HSE predicts that Ba4PdSBr2 (space group P2/m) has a maximum absolute local magnetic moment on Ba (atomic-sphere integration) of 0.10 μB. HSE predicts that TlBaCeBr6 (space group P-31c) has a maximum absolute local magnetic moment on Ce (atomic-sphere integration) of 0.99 μB.